First-principles data

| Compound | Symmetry | Case | Theory | Remark | Result |
|---|---|---|---|---|---|
| monoclinic ordered Mg₀.₈Zn₀.₂O | C2/m, monoclinic | temperature: 300 K | r2SCAN meta-GGA | - | lattice thermal conductivity 16 W m-1 K-1; lattice thermal conductivity κ_pure of isotopically pure material 17 W m-1 K-1; κ_ph with boundary scattering for 100 nm grains 9.4 W m-1 K-1; lattice contribution to the thermal diffusivity 4.8 mm²/s; constant-volume heat capacity 3.36 MJ/(m³ K); heat-capacity-weighted relative anharmonic linewidth (% of phonon frequency) 1.4 |
| monoclinic RuMoTa₄C₂N₄ | Cm, monoclinic | +1% (001) biaxial strain | MACE-MPA-0 (machine-learned potential) | doubtful: it relaxed to a cell whose proportions differ from the given one's by over 8% | ΔE vs. the undeformed cell 1.480 meV per atom; ⟨σ_∥⟩ (tension positive) 2.043 GPa |
| Zn2InPN4 | Pmn21 | at 600 K | r2SCAN meta-GGA | - | lattice thermal conductivity along the a axis 14 W m-1 K-1; lattice thermal conductivity along the b axis 10 W m-1 K-1; lattice thermal conductivity κ_l in the c direction 13 W m-1 K-1 |
| orthorhombic Np₂OCl₈ | Immm, orthorhombic | - | r2SCAN+rVV10 | - | E(VB) − E(VB−1) in the spin channel of the valence-band maximum 0.02 eV |
| CuTe contact to Si(111) | - | - | r2SCAN meta-GGA | - | areal energy density of the interface 0.62 J/m² |
| orthorhombic CrBeCsSe₃ | Cmcm, orthorhombic | - | r2SCAN+rVV10 | - | conduction-band effective mass 0.97 mₑ |
| hexagonal Cd₃SrB₈O₁₆ | P6₃, hexagonal | - | r2SCAN meta-GGA | - | calculated density 5.09 g cm⁻³; ΔE vs. competing phases 17 meV per atom; cohesive energy of the solid 5.99 eV/atom |
| trigonal Ti₄CSb₂N | P3̄m1, trigonal | - | HSEsol | - | electronic density of states near the Fermi level (within about 0.2 eV) 0.433 states/eV per atom |
| trigonal ordered In₀.₂₅Ga₀.₂₅Al₀.₅Br₂ | P3̄m1, trigonal | - | r2SCAN+rVV10 | - | electron DOS effective mass 0.83 mₑ; effective conduction band density of states (300 K) 1.9e+19 cm⁻³; CB1–CB2 separation 0.75 eV; effective mass of a hole (m*_h) 4.4 mₑ; m_dh* 6.1 mₑ; 300 K effective density of valence-band states N_V 3.8e+20 cm⁻³ |
| orthorhombic Hf₂CaTeO₈ | Cmmm, orthorhombic | - | r2SCAN meta-GGA | - | calculated direct band gap 3.29 eV; calculated band gap in the presence of spin-orbit coupling 2.96 eV |
| hexagonal Rh₃Ho₅ | P6₃/mcm, hexagonal | - | r2SCAN meta-GGA | - | occupation n_5d per Ho atom 2.0; centroid of the occupied Ho 5d PDOS (E_F = 0) -2.29 eV; occupation n_4d per Rh atom 8.4; centroid of the occupied Rh 4d PDOS (E_F = 0) -2.66 eV |
| CuAu-I ordered In₀.₅Ga₀.₅As | - | tellurium–vacancy complex (Te_As–Vac_As), alloy with ordered site occupancy | HSE06 hybrid DFT | - | (2+/0) level relative to the valence band maximum 0.59 eV; (2+/0) level's depth below the conduction band minimum 0.04 eV |
| VAu4 | I4/mmm | - | r2SCAN meta-GGA | without LO-TO splitting | highest-frequency Γ mode without LO–TO splitting 248 cm^-1 |
| monoclinic Cu₅Si₂S | P2₁/m, monoclinic | - | r2SCAN meta-GGA | - | magnetic moment 0.00 μB per atom |
| orthorhombic Ga₃Zn₈Y₃ | Immm, orthorhombic | - | r2SCAN meta-GGA | - | calculated bandgap energy 0.00 eV |
| monoclinic TaNiLaSrO₆ | Cm, monoclinic | - | r2SCAN+U | - | magnitude of the Ni spin magnetic moment with spin-orbit coupling 1.68 μ_B; total m_s (with SOC) 0.40 μB per formula unit |
| Na3AuTe2 | R-3c | - | r2SCAN + spin-orbit coupling | - | spin-splitting energy ΔE (VB) 0.00 meV; k-linear spin-splitting coefficient of the valence band 0.00 eV Å; CB spin splitting 0.00 meV; linear spin-splitting coefficient of the conduction band 0.00 eV Å |
| orthorhombic MoNb₂Ta | Immm, orthorhombic | same cell size and shape as HfNb₂Mo | r2SCAN+SOC | - | electronic density of states near the Fermi level (within about 0.2 eV) 0.964 states/eV per atom; average v_F 4.422 10⁵ m/s |
| rhombohedral La₈Ge₃Se₄S | R3̄m, rhombohedral | - | r2SCAN+rVV10 | - | Ge-site V_zz 0.81 ×10²¹ V/m²; η of the EFG at Ge 0.98; modulus of the germanium nuclear quadrupole coupling e²Qq/h 3.84 MHz; highest Ge NQR frequency 0.587 MHz; S-site V_zz 0.89 ×10²¹ V/m²; η of the EFG at S 0.00 |
| monoclinic NpAgCsBr₅ | C2/c, monoclinic | - | r2SCAN+U | - | magnitude of the Np spin magnetic moment with spin-orbit coupling 3.65 μ_B |
| cubic ordered AlSb₀.₁₂₅As₀.₈₇₅ | F4̄3m, cubic | temperature: 600, carriers: electrons, doping: 19 | AMSET, without screening, in r2SCAN with spin-orbit coupling | - | n-type carrier mobility at 600 K computed with AMSET 155 cm²/Vs; Seebeck coefficient calculated with AMSET at 600 K and an electron concentration of 10¹⁹ cm⁻³ -240 μV K⁻¹; (S²σ)_max (n-type, T = 600 K, AMSET) 12.2 μW/(cm K²) |
| monoclinic TmCeTl₂Se₄ | P2/m, monoclinic | - | HSE06 hybrid DFT | 4f levels left out | calculated bandgap energy 1.77 eV |
| 1L-WSe₂/Re(0001) | - | - | r2SCAN+rVV10 with HSE06 band edges | this method failed a lab check: a barrier's change between two contacts, against spectra | Schottky barrier Φ_n 0.689 eV; Schottky barrier Φ_p 1.061 eV |
| tetragonal InLaCa₂N | P4/mmm, tetragonal | - | r2SCAN+rVV10 | - | B 59.2 GPa |